DFT results

formula & symmetry & system & theory & result \\
\hline
KBiSe2 & R-3m & - & r2SCAN+rVV10 & one-dimensional r.m.s. amplitude of vibration of potassium atoms at 298 K 0.134 Å; one-dimensional r.m.s. amplitude of vibration of bismuth atoms at 298 K 0.114 Å; one-dimensional r.m.s. amplitude of vibration of selenium atoms at 298 K 0.109 Å \\
Tm2(C2O4)3·6H2O & P-1 & - & r2SCAN+rVV10 & mdh* 12 m_0; Nv at 300 K 1e+21 cm⁻³; energy spacing of the two uppermost valence bands 0.07 eV \\
Pt₂CoGa intermetallic & #123 & - & r²SCAN & maximum integrated spin magnetization within an atomic sphere 2.10 Bohr magnetons \\
ErCoC₂ (erbium cobalt carbide) & #38 & - & r²SCAN & ħω_ph at 50% of cumulative ρ(77 K) 16 meV \\
MgTa₂Ti intermetallic & #123 & - & HSE06 & lowest q = 0 optical phonon frequency ν_opt (minus sign if imaginary) 68.24 1/cm \\
SrAl₂TiO₆ (strontium aluminum titanium oxide) & #15 & (100) facet, 7.8 Å film & PBEsol & surface ionization potential 6.94 eV \\
BaAcAg₄ intermetallic & #191 & - & r²SCAN & smallest silver–silver separation d_min 2.80 Å; minimum Ac–Ag interatomic distance 3.39 Å; minimum Ba–Ag interatomic distance 3.62 Å \\
SrLaMo₂O₈ (strontium lanthanum molybdenum oxide) & #82 & - & r2SCAN+U and HSE06 & ωLO,max 885 1/cm \\